crystal; symmetry; theory; remark; result
tetragonal Cu2InFeSe4; No. 121; DFT (PBEsol); -; "density of states within about 0.2 eV of the Fermi level 0.549 states/eV per atom; spin polarisation near the Fermi level -21.47 %; largest spin moment on one atom 3.107 μB"
tetragonal VNi6Bi; No. 123; DFT (PBEsol); doubtful: the average over energy may be far from the value at the Fermi level itself, and can even change the other way; density of states within about 0.2 eV of the Fermi level 0.824 states/eV per atom